Calculated properties

Task: estimate the DFT (PBEsol) result for GaInNb4C2 (P-6m2, no. 187).
Answer: unit cell volume 118.2 Å³ and number of formula units Z 1

Q: What does r2SCAN meta-GGA give for Ag5Li2F12 (P-1, no. 2)?
A: The unit cell volume is 249.5 Å³ and the number of formula units Z is 1.

Task: estimate the HISS result for ZnPtTi (P4mm, no. 99).
Answer: unit cell volume 88.92 Å³ and number of atoms in the cell 6

Task: estimate the r²SCAN+rVV10 result for B2 RuV (Pm-3m, no. 221) (remark: doubtful: a missing or small moment may come from starting with too little spin, or none).
Answer: unit cell volume (2 atoms) 26.43 Å³